| compound | symmetry | case | functional | remark | result |
|---|---|---|---|---|---|
| LaPdScSe<sub>3</sub> | P2<sub>1</sub>/m | electrons in the conduction band | r²SCAN + spin-orbit coupling | The undoped crystal's own electrons and holes change the coefficient by 10 μV/K or more up to 10²⁰ per cm³ at 300 K, up to 10²⁰ at 600 K and up to 10²⁰ at 900 K, and the second set's often at heavier doping and lower temperature too. Those values hang on the overlap, and on giving electrons and holes the same relaxation time. r2SCAN can close a real gap. HSE06 gives these bands a gap of 0.21 eV | S (300 K, doping 1e+18 cm⁻³) -20 μV/K; S (300 K, doping 1e+19 cm⁻³) -33 μV/K; S (300 K, doping 1e+20 cm⁻³) -73 μV/K; S (300 K, doping 1e+21 cm⁻³) -23 μV/K |
| Sr2Pd4GaAs3 | P-4m2 | - | r2SCAN meta-GGA | - | reflectance at 450 nm 30 %; reflectance at 550 nm 58 %; reflectance at 633 nm 61 %; reflectance at 650 nm 61 % |
| Sr<sub>2</sub>Pd<sub>4</sub>ZnIn<sub>3</sub> | P-4m2 | - | r2SCAN meta-GGA | - | orbital-resolved DOS at E<sub>F</sub> for Sr 4d (eV⁻¹ per Sr atom) 0.44; orbital-resolved DOS at E<sub>F</sub> for Pd 4d (eV⁻¹ per Pd atom) 0.20; orbital-resolved DOS at E<sub>F</sub> for Zn 3d (eV⁻¹ per Zn atom) 0.006; orbital-resolved DOS at E<sub>F</sub> for In 5s (eV⁻¹ per In atom) 0.070; orbital-resolved DOS at E<sub>F</sub> for In 5p (eV⁻¹ per In atom) 0.67 |
| NbO2 | P21/c | holes | r²SCAN + spin-orbit coupling | The undoped crystal's own electrons and holes change the coefficient by 10 μV/K or more up to 10¹⁹ per cm³ at 600 K and up to 10²⁰ at 900 K, and the second set's often at heavier doping and lower temperature too. Those values, of which some even have their sign reversed, hang on the gap, and on giving electrons and holes the same relaxation time. r2SCAN usually makes a gap too narrow. HSE06 gives these bands a gap of 1.16 eV | (S²σ/τ)_max at room temperature 8.6 ×10¹⁰ W/(m K² s); (S²σ/τ)_max at T = 600 K 24 ×10¹⁰ W/(m K² s); (S²σ/τ)_max at T = 900 K 30 ×10¹⁰ W/(m K² s) |
| BaSr<sub>2</sub>CaSe<sub>4</sub> | P2/m | - | r²SCAN+rVV10 | - | elastic stiffness constant C<sub>44</sub> 38.1 GPa; elastic stiffness constant C<sub>55</sub> 38.1 GPa; elastic stiffness constant C<sub>66</sub> 29.2 GPa; elastic stiffness constant C<sub>15</sub> -11.5 GPa; elastic stiffness constant C<sub>25</sub> 11.6 GPa; elastic stiffness constant C<sub>35</sub> -0.1 GPa |
| pyrochlore Nd<sub>2</sub>Pt<sub>2</sub>O<sub>7</sub> | - | - | r2SCAN meta-GGA | - | static dielectric constant ε<sub>0</sub> 15.4 |
| LiSr2Co2N3 | C2/c | - | r2SCAN meta-GGA | - | maximum local spin magnetic moment μ<sub>spin</sub> within a sphere 1.50 μ_B; stabilization energy of the best altermagnetic state over the best competing magnetic state -103 meV per magnetic atom |
| melt-quenched amorphous Ge<sub>5</sub>S<sub>81</sub>Te<sub>14</sub> | - | - | r²SCAN+rVV10 | a learned potential made the glass | harmonic c<sub>V</sub> at 500 K 0.503 J/g·K; harmonic c<sub>V</sub> at 600 K 0.509 J/g·K |
| SrTi4(AsO4)6 | R-3 | - | r2SCAN meta-GGA | - | mean Bader basin volume V<sub>Bader</sub> of Sr 18.2 Å3; mean Bader basin volume V<sub>Bader</sub> of Ti 6.8 Å3; mean Bader basin volume V<sub>Bader</sub> of As 7.6 Å3; mean Bader basin volume V<sub>Bader</sub> of O 15.9 Å3 |
| TlBa<sub>2</sub>SbO<sub>6</sub> | Fm-3m | - | r2SCAN meta-GGA | has imaginary modes | wavenumber of the most imaginary phonon mode -108 cm^-1 |
| Ca<sub>2</sub>Au<sub>3</sub>Sn<sub>5</sub> | Cmc2<sub>1</sub> | - | r2SCAN meta-GGA | - | avg. Bader charge (Ca) 1.41 e; avg. Bader charge (Au) -1.17 e; avg. Bader charge (Sn) 0.14 e |
| MnNb<sub>2</sub>Se<sub>6</sub> | C2/m | - | r²SCAN+rVV10 | - | normalized volume derivative of the magnetic moment, (V/M)(dM/dV) 0.20; B 31.3 GPa |
| NbNi<sub>9</sub>Cu<sub>2</sub> | P4/mmm | - | r2SCAN meta-GGA | - | electronic DOS at the Fermi energy 0.73 per eV per atom |
| defect chalcopyrite zinc gallium selenide | I-4 | Pr<sub>Zn</sub> | r²SCAN with HSE06 band edges | - | no-phonon line energy for hole trapping by the defect in charge state -1 2.25 eV; reorganisation energy λ for hole capture by a centre of charge -1 0.70 eV; average phonon energy ⟨ħω⟩ for hole trapping at a defect of charge -1 16 meV; lower limit on the Huang–Rhys factor for hole capture by a center of charge -1 43.4; classical barrier for nonradiative hole capture in charge state -1 0.85 eV; emission peak energy for radiative hole capture in charge state -1 1.55 eV |
| Cu2TaGe | P4/mmm | - | r2SCAN meta-GGA | - | heat of formation -0.06 eV/atom |
| Li<sub>4</sub>PtO<sub>4</sub> | I4/m | - | GGA-PBEsol | doubtful: the cell is unstable against strain in DFT | elastic stiffness c44 35.05 GPa; ν (Hill average) 0.325 |